At the MACE-MPA-0 (machine-learned potential) level, Zn$_{4}$O$_{3}$S in #121 shows a volume of the conventional unit cell of 222.0 Å³, a number of atoms in the cell of 16 and a volume per atom of 13.87 Å³. At the DFT-r2SCAN level, B$_{3}$P$_{2}$Bi in #156 shows a volume of the unit cell of 173.2 Å³ and a number of atoms in the cell of 12. At the BEEF-vdW level, Sn$_{3}$Se$_{4}$Te$_{2}$ in #164 shows a cell volume V (9 atoms) of 282.7 Å³. At the SevenNet-l3i5+D3(BJ) (machine-learned potential) level, Mg2HfO4 in C2/m shows a cell volume (14 atoms) of 179.3 Å³. At the r2SCAN+rVV10 level, PbSbO2Br in P21/m shows a unit cell volume (10 atoms) of 221.6 Å³ and a volume per atom of 22.16 Å³. At the r2SCAN, at 300 K with vibrations level, Zr2InC MAX phase in P63/mmc shows a unit cell volume of 148.4 Å³ and a number of atoms in the cell of 8. According to DFT-r2SCAN, CuPt-ordered In2AsP in R3m has a conventional cell volume (hexagonal axes, 12 atoms) of 325.1 Å³. At the DFT (LDA) level, Cu$_{5}$AuP in #123 shows a unit cell volume (7 atoms) of 88.00 Å³. At the DFT-r2SCAN level, Pd$_{4}$O$_{2}$BrCl$_{3}$ in #44 shows a unit cell volume of 405.2 Å³, a number of atoms in the cell of 20 and a volume per atom of 20.26 Å³. According to DFT-r2SCAN, Mg5Zr3 in P4/mmm has a unit cell volume (8 atoms) of 181.4 Å³. At the PBE+D3(BJ) level, AuCuBrI in P3m1 shows a unit cell volume (Z = 3) of 311.3 Å³ and a volume per atom of 25.94 Å³. At the r2SCAN+rVV10 level, CuFeVSe4 in Imma shows a cell volume (Z = 4) of 542.4 Å³ and a volume per atom of 19.37 Å³. At the DFT-r2SCAN level, Ti$_{7}$HfSi$_{8}$ in #6 shows a volume of the conventional unit cell of 240.6 Å³, a number of formula units Z of 1 and a volume per atom of 15.04 Å³. According to DFT-r2SCAN, Au$_{2}$Ra in #141 has a volume of the conventional unit cell (12 atoms) of 366.7 Å³ and a volume per atom of 30.56 Å³. At the DFT-PBEsol level, In$_{3}$PdNi$_{2}$ in #65 shows a unit cell volume of 213.7 Å³, a number of formula units Z of 2 and a volume per atom of 17.81 Å³. At the DFT-PBE level, Ni$_{2}$Pd$_{2}$GeSi$_{3}$ in #6 shows a unit cell volume (8 atoms) of 112.5 Å³. At the DFT-r2SCAN level, HfNb3CN2 in Imm2 shows a volume of the conventional unit cell of 174.7 Å³ and a number of formula units Z of 2. At the r2SCAN+rVV10 level, AgTi$_{2}$Zr in #123 shows a unit-cell volume of 73.75 Å³ and a number of atoms in the cell of 4. At the GFN1-xTB (tight binding) level, C in Fmmm shows a volume of the conventional unit cell (8 atoms) of 68.38 Å³ and a volume per atom of 8.548 Å³. According to MACE-MPA-0 (machine-learned potential), Zn$_{2}$CdMgO$_{4}$ in #6 has a cell volume of 107.1 Å³, a number of formula units Z of 1 and a volume per atom of 13.38 Å³. According to DFT (LDA), IrPbNaH$_{6}$ in #216 has a unit cell volume (36 atoms) of 387.5 Å³. According to DFT-r2SCAN, ScSn2NbO6 in P4/mmm has a cell volume (Z = 1) of 132.7 Å³ and a volume per atom of 13.27 Å³. According to DFT-r2SCAN, Cd4S2SeTe in P3m1 has a unit-cell volume (8 atoms) of 228.9 Å³. At the DFT-r2SCAN level, IrPtO$_{4}$ in #109 shows a volume of the unit cell of 258.2 Å³ and a number of formula units Z of 4.